DFT results

When TiO$_2$ (anatase) is calculated with rVV10, the lowest zone-centre optic mode frequency (negative when imaginary) is 123.2 cm^-1. When TaW$_2$ [#63] is calculated with HSE06, the lowest zone-centre optic mode frequency (negative when imaginary) is 125.5 cm^-1. When BaMgAg [P4/nmm] is calculated with WC, the lowest zone-centre optic mode frequency (negative when imaginary) is 59.07 cm^-1. When MgZr2Ta [Cmmm] is calculated with PBEsol, the lowest zone-centre optic mode frequency (negative when imaginary) is 17.43 cm^-1.